Simulation summary

At the r2SCAN with HSE06 band edges level, H_i in α-magnesium pyrovanadate shows a transition level above valence band (+1/0) of 2.85 eV and a transition level below conduction band (+1/0) of 1.93 eV.
According to DFT-HSE06, Ca on Zr's site next to Y on Zr's site in monoclinic ZrO2 in P21/c (remark: the host may rearrange around Ca_Zr–Y_Zr(-1)) has a transition level above valence band (-1/-3) of 1.62 eV and a transition level below conduction band (-1/-3) of 3.59 eV.
At the DD-RSH-CAM level, V_O in LiZn(CO3)(OH) in Pmn21, No. 31 (site 2a: 0 0.53 0.94) (remark: further charges may be stable) shows a transition level above valence band (+2/0) of 4.16 eV and a transition level below conduction band (+2/0) of 4.87 eV.
According to r2SCAN with HSE06 band edges, Se on Zn's site in ZnBeSe2 in I-42d has a transition level above valence band (-1/-2) of 2.45 eV and a transition level below conduction band (-1/-2) of 1.16 eV.
According to r2SCAN with HSE06 band edges, Ta_Co in TaCoSr2O6 in Fm-3m, No. 225 (remark: further charges may be stable) has a transition level above valence band (+2/+1) of 3.48 eV and a transition level below conduction band (+2/+1) of 0.50 eV.
According to DFT-HSE06, Sc_i in Nb3Sc11O24 in P1, No. 1 (remark: further charges may be stable) has a transition level above valence band (+3/+2) of 3.38 eV and a transition level below conduction band (+3/+2) of 1.14 eV.
According to DD-RSH-CAM, In_Zn in wurtzite zinc telluride in P63mc, No. 186 has a transition level above valence band (+1/-1) of 2.05 eV and a transition level below conduction band (+1/-1) of 0.79 eV.
According to DFT-HSE06, H_i in In4AsP3 in P-43m, No. 215 has a transition level above valence band (+1/0) of 1.14 eV and a transition level below conduction band (+1/0) of 0.00 eV.